Within r²SCAN+rVV10, Li2ZnSiTe4 (space group I-4) is found to have a magnetic moment per atom of 0.00 μ_B/atom.

Within r²SCAN, LaCe$_{2}$Ge (space group #11) is found to have a magnetic moment per atom of 0.00 μ_B/atom.